Simulation summary

* Tb5SnTe4 [I4/m, no. 87]: r2SCAN+rVV10 crystal density 8.09 g/cm3, energy above the convex hull of competing phases 4 meV per atom, electronic density of states at the Fermi level N(E_F) 0.42 per eV per atom
* MgTiTeO6 [P312, no. 149]: r2SCAN+U crystal density 5.30 g/cm3, energy above the convex hull of competing phases 91 meV per atom
* amorphous Fe58B35Co7: r2SCAN meta-GGA (remark: a learned potential made the glass) volumetric mass density 7.14 g/cm3
* CaLa2PtO6 [P21/c, no. 14]: r2SCAN+rVV10 crystal density 7.41 g/cm3, energy above the convex hull of competing phases -39 meV per atom, atomisation energy per atom 6.22 eV/atom
* HfRuTe [F-43m, no. 216]: r2SCAN meta-GGA crystal density 11.05 g/cm3, mean nearest-neighbour (NN) spacing 2.709 Å, unit cell dimension a 6.255 Å, ⟨d⟩ from the Hf site to its 4 NNs 2.709 Å
* CaSbO2I [P21/m, no. 11]: r2SCAN+rVV10 crystal density 4.89 g/cm3, energy above the convex hull of competing phases 26 meV per atom, atomisation energy per atom 4.47 eV/atom
* NdPd2Sn [Pnma, no. 62], NM calculation: r2SCAN+rVV10 crystal density 9.67 g/cm3, electronic density of states at the Fermi level N(E_F) 0.508 per eV per atom
* Au4In3Sn [I4/mmm, no. 139]: r2SCAN meta-GGA crystal density 11.3 g/cm3
* Ba2Co2PaO6 [R-3m, no. 166]: r2SCAN+U crystal density 6.48 g/cm3
* Cd17Ge2Te17 [Pmm2, no. 25]: r2SCAN+rVV10 crystal density 5.74 g/cm3, energy above the convex hull of competing phases 43 meV per atom, atomisation energy per atom 2.48 eV/atom
* amorphous germanium-arsenic-tellurium-sulfur (18 at.% Ge, 5 at.% As, 40 at.% Te and 37 at.% S): r2SCAN+rVV10 (remark: a learned potential made the glass; the alloy has partly unmixed) volumetric mass density 4.24 g/cm3
* amorphous titanium-calcium-lanthanum-tungsten (58 at.% Ti, 24 at.% Ca, 12 at.% La and 6 at.% W): r2SCAN meta-GGA (remark: a learned potential made the glass; the alloy has partly unmixed) volumetric mass density 4.23 g/cm3
* HfFeIr2 [P4/mmm, no. 123]: DFT (PBEsol) crystal density 17.70 g/cm3, mean nearest-neighbour (NN) spacing 2.722 Å, unit cell dimension a 3.920 Å, c-axis lattice parameter 3.778 Å, ⟨d⟩ from the Hf site to its 12 NNs 2.739 Å
* amorphous Ge3Te7: a learned potential density (d) 5.301 g/cm3, atomic number density ρ_0 28.730 atoms/nm³, MCN 2.718
* TiSn3TeS7 [Pm, no. 6]: r2SCAN+D3(BJ) crystal density 4.436 g/cm3, mean nearest-neighbour (NN) spacing 2.540 Å, unit cell dimension a 8.772 Å, unit cell dimension b 3.612 Å, c-axis lattice parameter 8.942 Å, conventional unit cell angle β 92.56 deg
* LaSe2 [P4/nmm], no spin: r2SCAN+rVV10 crystal density 6.43 g/cm3, atomisation energy per atom 5.22 eV/atom, electronic density of states at the Fermi level N(E_F) 0.151 per eV per atom